Na$_3$Ti$_2$O$_2$(PO$_4$)$_2$F in #42
functional: Boltzmann equation in r2SCAN
mean lattice thermal conductivity in r2SCAN at 300 K: 2.1 W/(m K)

LiBaF3 in Pm-3m
functional: Boltzmann equation in r2SCAN
mean lattice thermal conductivity in r2SCAN at 300 K: 3.23 W/(m K)

CuPS3 in P42/mnm
functional: Boltzmann equation in r2SCAN
mean lattice thermal conductivity in r2SCAN at 300 K: 3.2 W/(m K)